According to r2SCAN, Au2GaSn2 [Cmc21] has an average volume per atom of 24 Å³/atom.

According to r2SCAN+rVV10 with HSE06 band edges, MoSi2(001) [I4/mmm] deposited on Cs2ZrCl6(100) [Fm-3m] (remark: this method failed a lab check: a barrier's change between two metals on one substrate) has an electron barrier height of 2.03 eV and a hole barrier height of 2.89 eV.

According to r2SCAN, PrRu3B2 [P6/mmm] has a SC gap with 4f magnetism ignored of 0.44 meV, a superconducting gap spread without 4f moments of 98 %, a London penetration length excluding 4f moments of 55 nm, a coherence length ξ neglecting 4f moments of 130 nm, an electronic specific heat coefficient γ including electron-phonon enhancement of 14 mJ/(K² mol of formula units) and a N_↑(EF) + N_↓(EF) of 0.59 per eV per atom.

According to r2SCAN, Ni3Cu2Ge2 [R-3m] has an absorption cross section per unit volume of a small sphere in water from 400 to 700 nm of 20 μm²/μm³ and an absorption cross section per unit volume of a small sphere in water from 700 to 1350 nm of 6.3 μm²/μm³.

According to r2SCAN, La3NiGa [C2/m] has a worst-axis ρ0λ of 28.3 ×10⁻¹⁶ Ω m².

At the r2SCAN+rVV10 level, 3R graphite (carbon) shows an absorption cross section per unit volume of a small sphere in water from 400 to 700 nm of 10 μm²/μm³ and an absorption cross section per unit volume of a small sphere in water from 700 to 1350 nm of 5.8 μm²/μm³.

According to r2SCAN with HSE06 band edges, a N_O center in calcium pyroselenite [Pbca] (site 8c at 0.24 0.13 0.77) has a full width at half maximum of the emission band at 300 K for electron capture at charge 0 of 0.62 eV.

According to r2SCAN shifted to the HSE06 gap, Cs2ScF5 [P4/mmm] has a long-wavelength index of refraction of 1.45, an ε∞ of 2.11, an index of refraction n for 589 nm light of 1.46, a birefringence Δn at long wavelengths of 0.014, a refractive-index anisotropy at 589 nm of 0.015 and an Abbe number of 78.

According to r2SCAN with hybrid band edges, Al2Zr2O7 in contact with Si (remark: a learned potential made the glass; this method failed its lab check) has a conduction band discontinuity (insulator relative to the semiconductor) of 1.27 eV and a valence band discontinuity (barrier for holes) of 3.947 eV.

According to r2SCAN, Pd3Pt2Cu6 [R-3m] has an average volume per atom of 13 Å³/atom.

According to r2SCAN, La2In [Pnma] has a 5d orbital population per La atom (occupied states) of 2.2, an occupied La 5d band center relative to the Fermi level of -1.26 eV, a 4f orbital population per La atom (occupied states) of 0.1, an occupied La 4f band center relative to the Fermi level of -0.79 eV, a 5s orbital population per In atom (occupied states) of 1.2 and an occupied In 5s band center relative to the Fermi level of -5.24 eV.

According to r2SCAN, CsAcPdO3 [C2/m] has a 5p orbital population per Cs atom (occupied states) of 5.9, an occupied Cs 5p band center relative to the valence band maximum of -8.53 eV, a 4d orbital population per Pd atom (occupied states) of 8.6, an occupied Pd 4d band center relative to the valence band maximum of -2.56 eV, a 6d orbital population per Ac atom (occupied states) of 1.2 and an occupied Ac 6d band center relative to the valence band maximum of -3.12 eV.

At the r2SCAN with HSE06's shift level, amorphous As38Te26Se36 (at.%) (remark: a learned potential made the glass; this method failed a lab check: Tauc gap, between like materials) shows a calculated Tauc bandgap Eg of 0.948 eV.

At the r2SCAN level, CaLaNi2Sb2 [P63/mmc] shows an average partial charge on calcium by Bader partitioning of 1.43 e, an average partial charge on lanthanum by Bader partitioning of 1.57 e, an average partial charge on nickel by Bader partitioning of -0.53 e and an average partial charge on antimony by Bader partitioning of -0.96 e.

According to r2SCAN, Rb3TlOs2O8 [P-3m1] has an average volume of rubidium atoms by Bader partitioning of 26.9 Å³, an average volume of thallium atoms by Bader partitioning of 26.6 Å³, an average volume of osmium atoms by Bader partitioning of 14.5 Å³ and an average volume of oxygen atoms by Bader partitioning of 18.3 Å³.

According to r2SCAN, Na2PdS2 [Cmc21] has a B/G of 2.45, a longitudinal wave velocity of 4.31 km s⁻¹, a vt of 2.22 km s⁻¹, a vm of 2.48 km s⁻¹, a Debye temperature of 272 K and a glass limit of κ_lat of 0.66 W/m-K.